Calculated properties

wurtzite cadmium monoxide in P6₃mc, no. 186; DFT-PBE; cell volume V (Z = 2): 68.76 Å³
Sr2LuInTe4 in P2/m; DFT-PBEsol; cell volume V (8 atoms): 265.5 Å³; volume per atom: 33.19 Å³